DFT results

monoclinic Ag3 Ga2 Zn3 in C2/m by r2SCAN meta-GGA → Fermi-level DOS projected onto Ag 4d orbitals (per eV per Ag atom) 0.038, Fermi-level DOS projected onto Zn 3d orbitals (per eV per Zn atom) 0.005, Fermi-level DOS projected onto Ga 4s orbitals (per eV per Ga atom) 0.076, Fermi-level DOS projected onto Ga 4p orbitals (per eV per Ga atom) 0.28
Ta5W4 in I4/mmm by r2SCAN meta-GGA → Fermi-level DOS projected onto Ta 5d orbitals (per eV per Ta atom) 0.68, Fermi-level DOS projected onto W 5d orbitals (per eV per W atom) 0.64
tetragonal Ce1 N2 Sb1 U1 in I4mm by r2SCAN meta-GGA → Fermi-level DOS projected onto N 2p orbitals (per eV per N atom) 0.003
tetragonal As4 Ba2 Mn1 Pd3 in P-4m2 by r2SCAN meta-GGA → Fermi-level DOS projected onto Ba 5d orbitals (per eV per Ba atom) 0.24, Fermi-level DOS projected onto Mn 3d orbitals (per eV per Mn atom) 0.29, Fermi-level DOS projected onto Pd 4d orbitals (per eV per Pd atom) 0.36, Fermi-level DOS projected onto As 4s orbitals (per eV per As atom) 0.027, Fermi-level DOS projected onto As 4p orbitals (per eV per As atom) 0.45
monoclinic Co2 Ge1 Zr2 in C2/c by r2SCAN meta-GGA → Fermi-level DOS projected onto Zr 4d orbitals (per eV per Zr atom) 0.94, Fermi-level DOS projected onto Co 3d orbitals (per eV per Co atom) 0.67, Fermi-level DOS projected onto Ge 4s orbitals (per eV per Ge atom) 0.026, Fermi-level DOS projected onto Ge 4p orbitals (per eV per Ge atom) 0.27
cubic N1 Ni2 Ta4 in Fd-3m by r2SCAN meta-GGA → Fermi-level DOS projected onto Ta 5d orbitals (per eV per Ta atom) 0.65, Fermi-level DOS projected onto Ni 3d orbitals (per eV per Ni atom) 0.69, Fermi-level DOS projected onto N 2p orbitals (per eV per N atom) 0.074
cubic Ba1 Ca1 Sn4 in F-43m by r2SCAN meta-GGA → Fermi-level DOS projected onto Ba 5d orbitals (per eV per Ba atom) 0.10, Fermi-level DOS projected onto Ca 3d orbitals (per eV per Ca atom) 0.053, Fermi-level DOS projected onto Sn 5s orbitals (per eV per Sn atom) 0.045, Fermi-level DOS projected onto Sn 5p orbitals (per eV per Sn atom) 0.14
hexagonal In1 Mg6 Zn1 in P-6m2 by r2SCAN meta-GGA → Fermi-level DOS projected onto Zn 3d orbitals (per eV per Zn atom) 0.005, Fermi-level DOS projected onto In 5s orbitals (per eV per In atom) 0.096, Fermi-level DOS projected onto In 5p orbitals (per eV per In atom) 0.44
trigonal C2 N1 Nb6 in P-3m1 by r2SCAN meta-GGA → Fermi-level DOS projected onto Nb 4d orbitals (per eV per Nb atom) 0.44, Fermi-level DOS projected onto C 2p orbitals (per eV per C atom) 0.043, Fermi-level DOS projected onto N 2p orbitals (per eV per N atom) 0.045
Ti10Ge3As3 in P-62m by r2SCAN meta-GGA → Fermi-level DOS projected onto Ti 3d orbitals (per eV per Ti atom) 0.98, Fermi-level DOS projected onto Ge 4s orbitals (per eV per Ge atom) 0.007, Fermi-level DOS projected onto Ge 4p orbitals (per eV per Ge atom) 0.059, Fermi-level DOS projected onto As 4s orbitals (per eV per As atom) 0.009, Fermi-level DOS projected onto As 4p orbitals (per eV per As atom) 0.051
orthorhombic Cu1 Ga1 Mg1 Rh1 in Pmmm by r2SCAN meta-GGA → Fermi-level DOS projected onto Rh 4d orbitals (per eV per Rh atom) 0.82, Fermi-level DOS projected onto Cu 3d orbitals (per eV per Cu atom) 0.097, Fermi-level DOS projected onto Ga 4s orbitals (per eV per Ga atom) 0.063, Fermi-level DOS projected onto Ga 4p orbitals (per eV per Ga atom) 0.43
CaYZn4 in Immm by r2SCAN meta-GGA → Fermi-level DOS projected onto Ca 3d orbitals (per eV per Ca atom) 0.51, Fermi-level DOS projected onto Y 4d orbitals (per eV per Y atom) 1.02, Fermi-level DOS projected onto Zn 3d orbitals (per eV per Zn atom) 0.007
Ag8InGa2 in C2/m by r2SCAN meta-GGA → Fermi-level DOS projected onto Ag 4d orbitals (per eV per Ag atom) 0.050, Fermi-level DOS projected onto In 5s orbitals (per eV per In atom) 0.099, Fermi-level DOS projected onto In 5p orbitals (per eV per In atom) 0.53, Fermi-level DOS projected onto Ga 4s orbitals (per eV per Ga atom) 0.092, Fermi-level DOS projected onto Ga 4p orbitals (per eV per Ga atom) 0.48
monoclinic Cr1 Ir2 Rh6 in C2/m by r2SCAN meta-GGA → Fermi-level DOS projected onto Cr 3d orbitals (per eV per Cr atom) 0.92, Fermi-level DOS projected onto Rh 4d orbitals (per eV per Rh atom) 1.00, Fermi-level DOS projected onto Ir 5d orbitals (per eV per Ir atom) 1.07
monoclinic Ir1 La3 Rh2 in C2/m by r2SCAN meta-GGA → Fermi-level DOS projected onto La 5d orbitals (per eV per La atom) 0.39, Fermi-level DOS projected onto La 4f orbitals (per eV per La atom) 0.032, Fermi-level DOS projected onto Rh 4d orbitals (per eV per Rh atom) 0.077, Fermi-level DOS projected onto Ir 5d orbitals (per eV per Ir atom) 0.077
hexagonal Co1 Cr1 P1 in P-62m by r2SCAN meta-GGA → Fermi-level DOS projected onto Cr 3d orbitals (per eV per Cr atom) 0.87, Fermi-level DOS projected onto Co 3d orbitals (per eV per Co atom) 0.91, Fermi-level DOS projected onto P 3p orbitals (per eV per P atom) 0.18